Calculated properties

At the r²SCAN+rVV10 shifted to the HSE06 gap level, monoclinic Cs2TaCl4F2 (#12) shows a calculated absorption edge offset above E<sub>g</sub> of 0.35 eV, a lowest photon energy with direct absorption coefficient α<sub>dir</sub> ≥ 10 μm⁻¹ of 2.87 eV, an α<sub>direct</sub> at λ = 589 nm of 0.00 per μm and an ideal solar cell efficiency for a 0.5 μm thick absorber with direct absorption only of 2.1 %.
At the r²SCAN+U+rVV10 shifted to the HSE06 gap level, WCs<sub>2</sub>I<sub>2</sub>Cl<sub>4</sub> (I4/mmm) shows a calculated absorption edge offset above E<sub>g</sub> of 1.92 eV, a lowest photon energy with direct absorption coefficient α<sub>dir</sub> ≥ 10 μm⁻¹ of 3.45 eV, an α<sub>direct</sub> at λ = 589 nm of 0.20 per μm and an ideal solar cell efficiency for a 0.5 μm thick absorber with direct absorption only of 3.7 %.
According to r²SCAN+rVV10 shifted to the HSE06 gap, In<sub>2</sub>Sr<sub>3</sub>As<sub>4</sub> (Pnnm) has a calculated absorption edge offset above E<sub>g</sub> of 0.10 eV, a lowest photon energy with direct absorption coefficient α<sub>dir</sub> ≥ 10 μm⁻¹ of 2.22 eV, an α<sub>direct</sub> at λ = 589 nm of 7.3 per μm and an ideal solar cell efficiency for a 0.5 μm thick absorber with direct absorption only of 23.8 %.
At the r²SCAN shifted to the HSE06 gap level, Cm<sub>2</sub>SnS<sub>5</sub> (Pbam) shows a calculated absorption edge offset above E<sub>g</sub> of 0.36 eV, a lowest photon energy with direct absorption coefficient α<sub>dir</sub> ≥ 10 μm⁻¹ of 2.44 eV, an α<sub>direct</sub> at λ = 589 nm of 3.7 per μm and an ideal solar cell efficiency for a 0.5 μm thick absorber with direct absorption only of 19.9 %.
At the r²SCAN+U shifted to the HSE06 gap level, Mn<sub>3</sub>Mg<sub>2</sub>O<sub>7</sub> (P-1) shows a calculated absorption edge offset above E<sub>g</sub> of 0.16 eV, a lowest photon energy with direct absorption coefficient α<sub>dir</sub> ≥ 10 μm⁻¹ of 2.51 eV, an α<sub>direct</sub> at λ = 589 nm of 0.00 per μm and an ideal solar cell efficiency for a 0.5 μm thick absorber with direct absorption only of 14.1 %.
At the r²SCAN+rVV10 shifted to the HSE06 gap level, GaLuSe<sub>2</sub> (R-3m) shows a calculated absorption edge offset above E<sub>g</sub> of 1.61 eV, a lowest photon energy with direct absorption coefficient α<sub>dir</sub> ≥ 10 μm⁻¹ of 3.15 eV, an α<sub>direct</sub> at λ = 589 nm of 0.24 per μm and an ideal solar cell efficiency for a 0.5 μm thick absorber with direct absorption only of 4.4 %.
According to r²SCAN+rVV10 shifted to the HSE06 gap, AgRb<sub>3</sub>I<sub>2</sub> (I4/mmm) has a calculated absorption edge offset above E<sub>g</sub> of 0.06 eV, a lowest photon energy with direct absorption coefficient α<sub>dir</sub> ≥ 10 μm⁻¹ of 2.27 eV, an α<sub>direct</sub> at λ = 589 nm of 0.00 per μm and an ideal solar cell efficiency for a 0.5 μm thick absorber with direct absorption only of 17.1 %.
At the r²SCAN shifted to the HSE06 gap level, ScSmSe<sub>3</sub> (Cmcm) (remark: 4f levels left out) shows a calculated absorption edge offset above E<sub>g</sub> of 1.02 eV, a lowest photon energy with direct absorption coefficient α<sub>dir</sub> ≥ 10 μm⁻¹ of 2.76 eV, an α<sub>direct</sub> at λ = 589 nm of 4.4 per μm and an ideal solar cell efficiency for a 0.5 μm thick absorber with direct absorption only of 9.5 %.
At the r²SCAN+rVV10 shifted to the HSE06 gap level, BiInTe (Pnma) shows a calculated absorption edge offset above E<sub>g</sub> of 0.08 eV, a lowest photon energy with direct absorption coefficient α<sub>dir</sub> ≥ 10 μm⁻¹ of 1.70 eV, an α<sub>direct</sub> at λ = 589 nm of 26 per μm and an ideal solar cell efficiency for a 0.5 μm thick absorber with direct absorption only of 28.3 %.
At the r²SCAN shifted to the HSE06 gap level, AcBiOS2 (P4/nmm) shows a calculated absorption edge offset above E<sub>g</sub> of 0.00 eV, a lowest photon energy with direct absorption coefficient α<sub>dir</sub> ≥ 10 μm⁻¹ of 1.81 eV, an α<sub>direct</sub> at λ = 589 nm of 32 per μm and an ideal solar cell efficiency for a 0.5 μm thick absorber with direct absorption only of 33.3 %.
According to r²SCAN+rVV10 shifted to the HSE06 gap, PSe (C2/m) has a calculated absorption edge offset above E<sub>g</sub> of 0.49 eV, a lowest photon energy with direct absorption coefficient α<sub>dir</sub> ≥ 10 μm⁻¹ of 3.01 eV, an α<sub>direct</sub> at λ = 589 nm of 0.00 per μm and an ideal solar cell efficiency for a 0.5 μm thick absorber with direct absorption only of 11.9 %.
At the r²SCAN+rVV10 shifted to the HSE06 gap level, Na2MnHf2Se6 (C2/m) shows a calculated absorption edge offset above E<sub>g</sub> of 0.22 eV, a lowest photon energy with direct absorption coefficient α<sub>dir</sub> ≥ 10 μm⁻¹ of 2.51 eV, an α<sub>direct</sub> at λ = 589 nm of 0.70 per μm and an ideal solar cell efficiency for a 0.5 μm thick absorber with direct absorption only of 18.3 %.